| crystal | symmetry | theory | result |
|---|---|---|---|
| Al8LaZn3 | #156 | LDA | density of states within about 0.4 eV of the Fermi level 0.463 states/eV per atom |
| Co2TiSc | #123 | r2SCAN with spin–orbit coupling | orbital moments (spins along c, Co) 0.040 μB; orbital moments (spins along a, Co) 0.040 μB |